Calculated properties

Within a hydrogen-like model (on r2SCAN+rVV10's band mass), an interstitial Cu atom in Ag2 Cd1 Se2 Si1 Te2 [C2] (remark: a hydrogen-like estimate) is found to have a donor level below the CBM of 0.01 eV and an energy separation between the deepest defect level and the nearest band edge of 0.01 eV.
H3 Na1 S1 Se1 [C2/m] was studied in r2SCAN+rVV10, where its mean Bader charge on sodium atoms equals 0.85 e, its mean Bader charge on hydrogen atoms equals 0.05 e, its mean Bader charge on selenium atoms equals -0.60 e and its mean Bader charge on sulfur atoms equals -0.40 e.
Within r2SCAN with HSE06 band edges, a substitutional Sn impurity at the Ga site in Ga2 S3 [Imm2] (under the most favorable growth conditions for the defect) is found to have a formation energy for E_F in the middle of the band gap of 1.27 eV.
Within PBEsol, Ag1 Co1 Sb6 [R-3] (remark: without LO-TO splitting) is found to have a highest Γ-point phonon frequency of 229 1/cm.
A (100)-oriented surface of cubic Ca3AsN (half a layer of Ca2N termination above CaAs, from the bulk band edges) was studied in HSE06, where its surface electron affinity equals 0.9 eV.
Cs2NiCrSe4 [C2/c] was studied in r2SCAN+rVV10, where its energy above hull (E_hull) equals 61 meV atom⁻¹, its energy of cohesion equals 3.53 eV atom⁻¹ and its calculated density equals 4.74 g/cm^3.
O2 Te1 [C2] was studied in r2SCAN (remark: signs depend on the cell's orientation), where its piezoelectric charge constant (d34) equals -200 pC/N and its piezoelectric charge constant (d36) equals 82.5 pC/N.
Within HSE06, F6 O4 Sn1 Zr3 [Fm-3m] is found to have a calculated E_gap of 3.3 eV.
Within r2SCAN, Ni2PtGe [P4/mmm] is found to have a V_zz(Ni) of -4.09 ×10²¹ V/m², a η of the EFG at Ni of 0.29, an absolute value of the nuclear quadrupole coupling constant of nickel of 16.0 MHz and a Ni NQR frequency ν_NQR (highest line) of 8.11 MHz.
C11H12Cl2N2S2 [Fdd2] was studied in HSE06, where its calculated E_gap equals 3.8 eV.
Within r2SCAN with HSE06 band edges, a Sr-on-Cu antisite defect in Br1 Cu1 O2 Sr2 [R-3m] is found to have a (+1/0) CTL above the VBM of 3.41 eV, a donor ionization energy (+1/0) of 0.78 eV, an acceptor ionization energy (0/-1) of 3.85 eV and a (0/-1) CTL below the CBM of 0.33 eV.
As1 B1 Ba3 O3 [P6_3/mmc] was studied in r2SCAN+rVV10, where its compression modulus equals 51 GPa.
B6 Cd1 O18 Sn1 Sr6 [R-3] was studied in r2SCANh, where its E_f equals -2.8 eV atom⁻¹.
Within r2SCAN, As1 Ca1 P1 [C2] is found to have a clamped-ion dielectric permittivity ε(∞) of 11.9, a vibrational part of the static dielectric constant of 5.41, a real part of the refractive index of 3.45, a birefringence of 0.685, a normal-incidence reflectance below the band gap of 0.303 and an α_e of 12.9 Å³ per formula unit.
Within r2SCAN, Ta6FeRu5 [Immm] is found to have a net spin moment of 0.0 μB per atom.
Pmn2_1 WTe2(001)/F-43m BeSe(110) was studied in r2SCAN+rVV10 with HSE06 band edges (remark: this method failed a lab check: a barrier's change between two metals on one substrate), where its Schottky barrier height for electrons equals 1.64 eV and its Schottky barrier height for holes equals 1.70 eV.